{"formula": "Nb2BS", "sg": "P63/mmc", "xc": "r2SCAN", "average Bader volume of Nb [Å³]": 12.8, "average Bader volume of B [Å³]": 12.3, "average Bader volume of S [Å³]": 18.9}
{"formula": "Ni2SbSe3", "sg": "R-3m", "xc": "r2SCAN+rVV10", "average Bader volume of Ni [Å³]": 11.0, "average Bader volume of Sb [Å³]": 25.7, "average Bader volume of Se [Å³]": 22.9}